* ScMg3Ag4 in P4/mmm: r²SCAN (remark: metallic, and in good metals electrons carry most of the heat) electronic thermal conductivity by Wiedemann Franz at 300 K 67 W/(m K), bulk over shear modulus 2.24, longitudinal sound speed 4.38 km/s, transverse sound speed 2.32 km/s, mean sound speed 2.59 km/s, Debye temperature 292 K, minimum lattice thermal conductivity 0.72 W/(m K)
* scandium digermanide (ScGe2) in I4_1/amd: r²SCAN (remark: metallic, and in good metals electrons carry most of the heat) electronic thermal conductivity by Wiedemann Franz at 300 K 30 W/(m K), bulk over shear modulus 1.43, longitudinal sound speed 5.40 km/s, transverse sound speed 3.25 km/s, mean sound speed 3.59 km/s, Debye temperature 405 K, minimum lattice thermal conductivity 0.95 W/(m K)
* Nb3Au2 in I4/mmm, for T = 300 K: r²SCAN (remark: metallic, and in good metals electrons carry most of the heat; the lattice part leaves out scattering by electrons, so may be too high) electronic thermal conductivity by Wiedemann Franz at 300 K 26 W/(m K), lattice thermal conductivity (a) 7.1 W/(m K), lattice thermal conductivity (b) 7.1 W/(m K), lattice thermal conductivity (c) 4.1 W/(m K)
* BaMg2Ge2 in I4/mmm: r²SCAN (remark: metallic, and in good metals electrons carry most of the heat) electronic thermal conductivity by Wiedemann Franz at 300 K 11 W/(m K), bulk over shear modulus 1.19, longitudinal sound speed 4.80 km/s, transverse sound speed 3.02 km/s, mean sound speed 3.32 km/s, Debye temperature 340 K, minimum lattice thermal conductivity 0.71 W/(m K)